compound & symmetry & functional & remark & formation energy [eV/atom] \\
\hline
CHf2N3Zr2 & No. 47 & PET-OMAD-S (machine-learned potential) & - & -1.75 \\
intermetallic Pt4Pd6LiAu & No. 139 & vdW-DF & doubtful: it includes the strain energy of another functional's geometry & -0.06 \\